Simulation summary

Formula & Space group & Theory & Hyperbolic bandwidth [eV] & Average interband ε₂ between 800 and 2500 nm \\
\hline
ordered Mg₀.₅Zn₀.₅Ga & P4/mmm & r²SCAN & 0.00 & 44 \\
Mg6CuIn2 & P-62m & r²SCAN & 0.00 & 55 \\